First-principles data

In4Se3S (Pm), sheet, 1 layer by HSE06+D3 → cleaving energy 0.19 J/m2